First-principles data

Formula  Space group  Case  Theory  Remark  Linear specific heat coefficient γ [mJ/(mol K²)]
Ni2B  I4/mcm  -  PBEsol+DMFT  -  5.598
Hf2Zr2MnFe3  P4/mmm  4/4 superlattice  PBEsol+DMFT  -  19.776
W2Co3Al  Cmmm  lattice parameters set to Ti2Co3Al values  PBEsol+DMFT  -  40.998
Ru6Al  R-3  on the lattice of Cu6Al  PBEsol+DMFT  -  19.908
Ta3Nb2Zn  P4/mmm  -  PBEsol+DMFT  -  14.796
Cr2AuN  Pmmn  -  PBEsol+DMFT  not the ground state  17.028
Pt2NiPdSi2  P-4m2  -  PBEsol+DMFT  -  1.500
MoSi2-type Cr2Al  -  4 GPa  PBEsol+DMFT  -  9.573
Fe3ZnGe2  P6/mmm  -  PBEsol+DMFT  -  104.64
Fe2Co2Al7  C2/m  -  PBEsol+DMFT  -  39.41
Mg4RuAg3  P4/mmm  -  PBEsol+DMFT  -  12.336
SrRuS3  Pnma  -  PBEsol+DMFT  -  19.920
Ca2Co3Cu  R-3m  lattice parameters set to Ca2Co3Au values  PBEsol+DMFT  -  177.72
Co2TlSe2  I4/mmm  -  PBEsol+DMFT  -  30.940
NbPt3  I4/mmm  -  PBEsol+DMFT  -  5.348
Rh5Ni3  I-4m2  -  PBEsol+DMFT  -  61.280
Ti2MoRu  Fm-3m  -  PBEsol+DMFT  -  9.372
HfVSe4  P-3m1  -  PBEsol+DMFT  -  32.340
Ni2Te  Cmcm  -  PBEsol+DMFT  -  10.461
MgIrRhAl  F-43m  -  PBEsol+DMFT  -  2.488
Pd4GeSi  P4/mmm  -  PBEsol+DMFT  -  5.172
Nb3Pd  Cmmm  -  PBEsol+DMFT  -  8.324
(11-20) CoPt2Cu surface  R3m  d_slab = 4.0 Å  PBEsol+DMFT  -  66.32
V2Sn3S10  C2/m  -  PBEsol+DMFT  -  60.31